Crystal & Space group & Case & Method & Remark & Result & lab value \\
\hline
NbFeNiRu & Pmmm & 99Ru Mössbauer spectrum & r2SCAN & - & Ru Mössbauer isomer shift with respect to ruthenium metal 0.03 mm/s; Ru quadrupole coupling constant -0.47 mm/s; Ru-site V_zz -6.11 ×10²¹ V/m²; asymmetry parameter η of the Ru EFG tensor 0.17 & - \\
Sc8C3O4N & R-3m, No. 166 & - & r2SCAN & - & mean atomic volume 11.7 Å3/atom & - \\
BiLaTe & Pnma, No. 62 & - & r2SCAN+rVV10 & - & occupation n_5d per La atom 2.0; occupation n_4f per La atom 0.2; La 4f-band center vs. VBM (occupied states) -1.69 eV; occupation n_6s per Bi atom 1.7; Bi 6s-band center vs. VBM (occupied states) -10.62 eV; occupation n_6p per Bi atom 3.2 & - \\
Ca2U2O7 & P-1 & - & r2SCAN+U & - & average volume of calcium atoms by Bader partitioning 12.3 Å^3; average volume of uranium atoms by Bader partitioning 15.7 Å^3; average volume of oxygen atoms by Bader partitioning 15.0 Å^3 & - \\
film of ZrTe2(0001) [P-3m1] on Cs2TeCl6(110) [Fm-3m] & - & - & r2SCAN+rVV10 with HSE06 band edges & this method failed a lab check: a barrier's change between two metals on one substrate & Φ_Bn 1.27 eV; Φ_Bp 1.92 eV & - \\
Pt5Ni6Mn & Cmmm, No. 65 & - & r2SCAN & - & magnetization 0.80 T; DOS spin polarization at E_F -61 % & - \\
Pd3Zn6Ir2Ru & Cmmm, No. 65 & - & vdW-DF-C09 & - & DOS within ~0.4 eV of E_F 0.551 states/eV per atom & - \\
MoScSbO6 & P-6m2, No. 187 & - & r2SCAN+rVV10 & - & magnetic moment 0.00 μ_B/atom & - \\
AlYO3(100) slab & Pnma, No. 62 & outermost layer 2 O, subsurface Y & r2SCAN & - & energy of occupied surface states above the valence band maximum 0.48 eV; offset of the empty surface band minimum below the bulk CBM 1.60 eV; direction-averaged surface stress (tensile positive) 1.7 N/m & - \\
Pd2Ni2Ti2ZrAs4 & Pm, No. 6 & - & r2SCAN & - & shortest Ni–As distance 2.32 Å; shortest Pd–As distance 2.47 Å; shortest Ti–As distance 2.57 Å; shortest Zr–As distance 2.70 Å & - \\
Co3YO6 & Cmcm, No. 63 & - & HSE06 & - & calculated min. direct gap 4.18 eV & - \\
Cs5Br3I2 & C2/m, No. 12 & Se atom occupying an I lattice site, substituted fraction x = 1/6 & HSE06 & doubtful & largest on-site spin moment 0.898 μ_B & - \\
Na2MnTeO6 & R3 & spins alternating (0001) planes & r2SCAN & - & largest on-site spin moment 2.829 μ_B; ΔE vs. FM start -0.91 meV per Mn atom & - \\
InScTeSe & R3m, No. 160 & - & r2SCAN+rVV10 & - & In quadrupolar coupling magnitude 62.3 MHz; highest NQR transition frequency for In 10.4 MHz; Te-site V_zz 7.94 ×10²¹ V/m²; asymmetry parameter η of the Te EFG tensor 0.00; Se-site V_zz 3.02 ×10²¹ V/m²; asymmetry parameter η of the Se EFG tensor 0.00 & - \\
NbTiCu6S8 & P-4m2, No. 115 & - & r2SCAN & - & modulus of rigidity 24.5 GPa; Young's modulus (Y) 61.3 GPa; transverse contraction ratio 0.25; volumetric mass density 3.94 g/cm3; hydrostatic bulk modulus 41.2 GPa; A_U 0.71 & - \\
Nb4Ta(001) slab & I4/m, No. 87 & 9.8 Å thick & r2SCAN+D3(BJ)-ATM & - & DOS within ~0.2 eV of E_F 0.876 states/eV per atom & - \\
Ru4TaNb3 & P4/mmm, No. 123 & - & PBEsol & - & E_form -0.22 eV/atom & - \\
orthorhombic ScGdO3 & - & evaluated at temperature T = 600 K & r2SCAN & - & cutoff frequency for 50% of the phonon heat transport 56 cm-1; cutoff frequency for 90% of the phonon heat transport 294 cm-1 & - \\
RuBa2O3 & Immm, No. 71 & - & r2SCAN & - & occupation n_5p per Ba atom 5.9; Ba 5p-band center vs. VBM (occupied states) -12.80 eV; occupation n_4d per Ru atom 6.5; Ru 4d-band center vs. VBM (occupied states) -2.61 eV; occupation n_2p per O atom 5.1; O 2p-band center vs. VBM (occupied states) -3.95 eV & - \\
Lu2MnSe4 & Fd-3m & - & r2SCAN + spin-orbit coupling & - & magnetocrystalline anisotropy energy 0.022 meV per magnetic atom & - \\
SrSb2O6 & P63/mcm, No. 193 & - & r2SCAN & - & CBM effective mass 0.44 m_e & - \\
Ga3ZrSc & Cmcm, No. 63 & - & r2SCAN & - & interband imaginary permittivity ε″ at 0.5 eV 44; interband imaginary permittivity ε″ at 0.75 eV 27; interband imaginary permittivity ε″ at 1 eV 23; interband imaginary permittivity ε″ at 1.25 eV 20; interband imaginary permittivity ε″ at 1.5 eV 19; interband imaginary permittivity ε″ at 2 eV 17 & - \\
antifluorite Mg2Ge & Fm-3m, No. 225 & Te atom occupying a Ge lattice site, substituted fraction x = 1/16 & r2SCAN+D3(BJ) & - & calculated largest eigenvalue gap in the neighborhood of the Fermi level 0.331 eV; calculated energy of the lowest unoccupied state relative to the highest occupied state 0.000 eV & undoped Mg2Ge (antifluorite, Fm-3m): band gap 0.54 eV (298 K, indirect) \\
BaAu2Al2 & P4/nmm & at 0.5 GPa & TM & - & DOS within ~0.2 eV of E_F 0.612 states/eV per atom & - \\